MACE-MPA-0 (machine-learned potential) predicts that orthorhombic aluminium tetraoxycarbide in Cmc2₁, no. 36 has a volume of the conventional unit cell of 453.3 Å³ and a number of atoms in the cell of 36.

vdW-DF3-opt2 predicts that monoclinic CsCaInS₃ in C2/c, no. 15 has a volume of the conventional unit cell (96 atoms) of 3001 Å³ and a volume per atom of 31.26 Å³.